Calculated properties

At the DFT-r2SCAN level, Bi3SrBa3LiO12 (space group R-3m) shows a unit cell volume (hexagonal axes) of 910.7 Å³ and a number of formula units Z of 3.